r²SCAN predicts that the (111) surface of Mg8Ni7ZnBi8 in F-43m (remark: on the Mg side of (111), nearest to Ni) has an energy barrier for dissociating gaseous H₂ on the surface (r²SCAN) of 0.18 eV and a r2SCAN TS energy for H₂ dissociation relative to the gas-phase molecule and clean surface of 0.18 eV.
r²SCAN predicts that the (112̄2) surface plane of SnCo₂Sb in P6̄m2 (remark: on (11−22), nearest to Co) has an energy barrier for dissociating gaseous H₂ on the surface (r²SCAN) of 0.08 eV.